DFT results

BaZn3In2O7 in P63mc by HSE06 -> calculated Eg^dir 2.67 eV, calculated band gap including spin-orbit coupling 2.66 eV
CaAgAlF6 in P-31c by r²SCAN -> dE_g/dP -29.6 meV/GPa, calculated band gap volume deformation potential 1.13 eV, calculated logarithmic volume derivative of the minimum direct bandgap 1.19 eV, bulk modulus (K) 38.2 GPa